Calculated properties

Sr2CaPbTe4 (strontium calcium lead telluride) in P2/m by DFT-LDA → lowest ω_opt(Γ) (< 0 if imaginary) 38.16 cm^-1
monoclinic HfO2 by HSE12 → calculated energy band gap 6.14 eV [expt.: band gap = 6.0 eV (monoclinic, approximate)]